DFT results

compound & symmetry & system & theory & result \\
\hline
CrNb5O4 & P4/mmm & double counting: following, bands: pbesol, kelvin: 600 & PBEsol+DMFT at 600 K, paramagnetic & Eg (DMFT, paramagnetic) 0.0 eV; mass enhancement m*/m from DFT+DMFT 1.12; γ per formula unit (DMFT) 11.8 mJ/(mol K²); long-time μ_loc (DMFT) 0.12 μ_B; instantaneous on-site magnetic moment m_inst (DMFT) 1.87 μ_B \\
Fe8NbZr3 & P-4m2 & double counting: fixed, bands: r2scan, kelvin: 600 & r²SCAN+DMFT at 600 K with a fixed double counting, paramagnetic & Eg (DMFT, paramagnetic) 0.0 eV; maximum DMFT instantaneous local moment √⟨m_z²⟩ 1.97 μ_B \\
As2CrVZr2 & Pmc21 & double counting: fixed, bands: pbesol, kelvin: 600 & PBEsol+DMFT at 600 K with a fixed double counting, paramagnetic & Eg (DMFT, paramagnetic) 0.0 eV; mass enhancement m*/m from DFT+DMFT 2.34; γ per formula unit (DMFT) 41.7 mJ/(mol K²); long-time μ_loc (DMFT) 1.55 μ_B; instantaneous on-site magnetic moment m_inst (DMFT) 2.55 μ_B \\
CrN9Ta17 & Cm & double counting: following, bands: pbesol, kelvin: 600 & PBEsol+DMFT at 600 K, paramagnetic & Eg (DMFT, paramagnetic) 0.0 eV; mass enhancement m*/m from DFT+DMFT 1.47; γ per formula unit (DMFT) 45.9 mJ/(mol K²); long-time μ_loc (DMFT) 1.56 μ_B; instantaneous on-site magnetic moment m_inst (DMFT) 2.5 μ_B \\
CoMn2SnTi2 & P-3m1 & double counting: fixed, bands: pbesol, kelvin: 600 & PBEsol+DMFT at 600 K with a fixed double counting, paramagnetic & Eg (DMFT, paramagnetic) 0.0 eV; mass enhancement m*/m from DFT+DMFT 1.83; γ per formula unit (DMFT) 39.5 mJ/(mol K²); maximum persistent local magnetic moment along one axis in the paramagnetic state (DMFT) 0.95 μ_B; maximum DMFT instantaneous local moment √⟨m_z²⟩ 2.19 μ_B \\
CoLa12NiSb10Te2 & Pmm2 & double counting: fixed, bands: r2scan, kelvin: 600 & r²SCAN+DMFT at 600 K with a fixed double counting, paramagnetic & Eg (DMFT, paramagnetic) 0.0 eV; maximum persistent local magnetic moment along one axis in the paramagnetic state (DMFT) 1.17 μ_B; maximum DMFT instantaneous local moment √⟨m_z²⟩ 1.60 μ_B \\
Ti3NbC4 & R-3m & double counting: fixed, bands: r2scan, kelvin: 600 & r²SCAN+DMFT at 600 K with a fixed double counting, paramagnetic & Eg (DMFT, paramagnetic) 0.0 eV; mass enhancement m*/m from DFT+DMFT 1.05; γ per formula unit (DMFT) 4.6 mJ/(mol K²); maximum persistent local magnetic moment along one axis in the paramagnetic state (DMFT) 0.04 μ_B; maximum DMFT instantaneous local moment √⟨m_z²⟩ 1.63 μ_B \\
Te2V3 & I4/mmm & - & r²SCAN+DMFT at 600 K with a fixed double counting, paramagnetic & Eg (DMFT, paramagnetic) 0.0 eV; mass enhancement m*/m from DFT+DMFT 1.30; γ per formula unit (DMFT) 11.9 mJ/(mol K²); maximum DMFT instantaneous local moment √⟨m_z²⟩ 1.92 μ_B; maximum persistent local magnetic moment along one axis in the paramagnetic state (DMFT) 0.23 μ_B \\
Ba2CaRh & Immm & - & PBEsol+DMFT at 600 K with a fixed double counting, paramagnetic & Eg (DMFT, paramagnetic) 0.0 eV; mass enhancement m*/m from DFT+DMFT 1.00; γ per formula unit (DMFT) 8.2 mJ/(mol K²); maximum DMFT instantaneous local moment √⟨m_z²⟩ 0.82 μ_B; maximum persistent local magnetic moment along one axis in the paramagnetic state (DMFT) 0.02 μ_B \\
FeNi7 & P4/mmm & double counting: fixed, bands: r2scan, kelvin: 600 & r²SCAN+DMFT at 600 K with a fixed double counting, paramagnetic & Eg (DMFT, paramagnetic) 0.0 eV; maximum persistent local magnetic moment along one axis in the paramagnetic state (DMFT) 2.40 μ_B; maximum DMFT instantaneous local moment √⟨m_z²⟩ 2.68 μ_B \\
Ge2MoTi2 & P4/mbm & - & PBEsol+DMFT at 600 K with a fixed double counting, paramagnetic & Eg (DMFT, paramagnetic) 0.0 eV; mass enhancement m*/m from DFT+DMFT 1.15; γ per formula unit (DMFT) 4.7 mJ/(mol K²); instantaneous on-site magnetic moment m_inst (DMFT) 1.76 μ_B; long-time μ_loc (DMFT) 0.09 μ_B \\
Mn2NTi4 & Fd-3m & double counting: fixed, bands: pbesol, kelvin: 600 & PBEsol+DMFT at 600 K with a fixed double counting, paramagnetic & Eg (DMFT, paramagnetic) 0.0 eV; mass enhancement m*/m from DFT+DMFT 1.40; γ per formula unit (DMFT) 26.8 mJ/(mol K²); maximum persistent local magnetic moment along one axis in the paramagnetic state (DMFT) 0.70 μ_B; maximum DMFT instantaneous local moment √⟨m_z²⟩ 2.22 μ_B \\
CaNiPd4 & P-6m2 & double counting: fixed, kelvin: 600 & PBEsol+DMFT at 600 K with a fixed double counting, paramagnetic & Eg (DMFT, paramagnetic) 0.0 eV; maximum persistent local magnetic moment along one axis in the paramagnetic state (DMFT) 0.90 μ_B; maximum DMFT instantaneous local moment √⟨m_z²⟩ 1.05 μ_B \\
MnMo2O4 & Ima2 & double counting: following, bands: pbesol, kelvin: 600 & PBEsol+DMFT at 600 K, paramagnetic & Eg (DMFT, paramagnetic) 0.0 eV; maximum persistent local magnetic moment along one axis in the paramagnetic state (DMFT) 4.80 μ_B; maximum DMFT instantaneous local moment √⟨m_z²⟩ 4.82 μ_B \\
NiTi2 & Fd-3m & double counting: fixed, bands: pbesol, kelvin: 600 & PBEsol+DMFT at 600 K with a fixed double counting, paramagnetic & Eg (DMFT, paramagnetic) 0.0 eV; mass enhancement m*/m from DFT+DMFT 1.20; γ per formula unit (DMFT) 15.3 mJ/(mol K²); maximum persistent local magnetic moment along one axis in the paramagnetic state (DMFT) 0.30 μ_B; maximum DMFT instantaneous local moment √⟨m_z²⟩ 1.66 μ_B \\